Formula	Symmetry	Method	Remark	Result
TaW7 intermetallic	No. 10	EAM (force field)	-	unit cell volume (Z = 1) 128.5 Å³
Hf2In intermetallic	No. 11	HSEsol	-	unit cell volume 127.9 Å³; number of atoms in the cell 6; volume per atom 21.31 Å³
niobium boride NbB	No. 225	r²SCAN	-	unit cell volume 98.00 Å³; number of formula units Z 4
Sc4SnN2S	P-6m2	PET-MAD-S 1.6 (machine-learned potential)	-	unit cell volume (8 atoms) 123.7 Å³
Ba2ScMg3Sn4	P-4m2	r²SCAN	-	unit cell volume (10 atoms) 297.9 Å³
Ca3Mn2Ga2 intermetallic	No. 57	PBE	-	unit cell volume (28 atoms) 666.7 Å³
hafnium titanium nitride HfTi3N4	No. 12	r²SCAN	-	unit cell volume 161.5 Å³; number of formula units Z 2
BaSnSO6	No. 216	PBE	-	unit cell volume 456.8 Å³; number of atoms in the cell 36
Heusler MnRu2Si	No. 225	PET-OMat-S (machine-learned potential)	-	unit cell volume 206.0 Å³; number of formula units Z 4
CsAlO2	Fd-3m	PET-OMAD-S (machine-learned potential)	-	unit cell volume (32 atoms) 535.2 Å³
Zr4NSe5	C2/m	r²SCAN	-	unit cell volume 423.8 Å³; number of atoms in the cell 20
W2Mo2Se6TeS	No. 156	PBE+D3(BJ)	-	unit cell volume 239.8 Å³; number of formula units Z 1
SrIrNi intermetallic	No. 74	PBEsol	-	unit cell volume (12 atoms) 208.3 Å³; volume per atom 17.36 Å³
B2NP	No. 164	GFN1-xTB (tight binding)	-	unit cell volume (8 atoms) 82.28 Å³; volume per atom 10.29 Å³
lithium yttrium germanide LiYGe	No. 62	r²SCAN	-	unit cell volume 240.1 Å³; number of formula units Z 4; volume per atom 20.01 Å³
LaSi2P6	No. 36	r²SCAN+rVV10	-	unit cell volume 2988 Å³; number of atoms in the cell 144; volume per atom 20.75 Å³
Ca4Pd2CuAgP4	No. 44	r²SCAN	-	unit cell volume 476.2 Å³; number of formula units Z 2; volume per atom 19.84 Å³
europium platinum silicide Eu2PtSi3	No. 191	r²SCAN	-	unit cell volume 256.1 Å³; number of formula units Z 2
lead tin mercury sulfide Pb2Sn2HgS5	No. 8	r²SCAN+rVV10	-	unit cell volume (Z = 2) 503.2 Å³; volume per atom 25.16 Å³
Co3RhFe2Ga2 intermetallic	No. 69	r²SCAN	-	unit cell volume (Z = 4) 387.9 Å³
ZnSnSSe	P3m1	PBE	doubtful: it relaxed to a cell whose proportions differ from the given one's by over 8%	unit cell volume (Z = 1) 118.3 Å³
Ru7Cu intermetallic	No. 123	LDA	-	unit cell volume 105.9 Å³; number of atoms in the cell 8
CaLu2ZrSeS5	P1	r²SCAN+rVV10	-	unit cell volume 247.6 Å³; number of formula units Z 1; volume per atom 24.76 Å³
Cu2AsTe	No. 187	SCAN	-	unit cell volume 70.10 Å³; number of atoms in the cell 4
strontium europium titanium oxide SrEu2Ti2O7	No. 139	PBE	-	unit cell volume 311.3 Å³; number of atoms in the cell 24
PN2H	No. 19	r²SCAN	-	unit cell volume (16 atoms) 154.9 Å³
hafnium zirconium carbide Hf3ZrC2	No. 166	r²SCAN+rVV10	-	unit cell volume (hexagonal axes) 596.2 Å³; number of formula units Z 6
ZrCoGa intermetallic	No. 189	r²SCAN	-	unit cell volume (Z = 3) 139.3 Å³
Sc3Ru2Ag3Zn4 intermetallic	No. 123	r²SCAN	-	unit cell volume (Z = 1) 195.4 Å³
Ti2Co3AlSn intermetallic	No. 160	PBE	-	unit cell volume (hexagonal axes) 302.2 Å³; number of formula units Z 3
RbLiNpBr5	C2/c	r²SCAN+rVV10	-	unit cell volume 1129 Å³; number of atoms in the cell 32
TaWNi14 intermetallic	No. 123	r²SCAN	-	unit cell volume 178.6 Å³; number of atoms in the cell 16; volume per atom 11.16 Å³